Formula	Symmetry	Theory	Result
SnTa2TeO10	No. 1	r²SCAN	unit-cell volume 165.8 Å³; number of formula units Z 1; volume per atom 11.84 Å³
MgZrIn2	I4/mmm	r2SCAN+rVV10	unit-cell volume 348.5 Å³; number of formula units Z 4
CuPt3	No. 47	r²SCAN	unit-cell volume 58.14 Å³; number of atoms in the cell 4
LiBi	No. 194	r²SCAN	unit-cell volume (Z = 2) 92.66 Å³
ZrV2TaN4	No. 10	r²SCAN	unit-cell volume 83.01 Å³; number of atoms in the cell 8; volume per atom 10.38 Å³
rock salt LaS	-	r²SCAN	unit-cell volume (8 atoms) 204.2 Å³; volume per atom 25.53 Å³
La5Tl3I	No. 193	PBE	unit-cell volume (Z = 2) 603.2 Å³
Ti3MoCo4	R-3m	PBEsol	unit-cell volume (hexagonal axes, 24 atoms) 306.6 Å³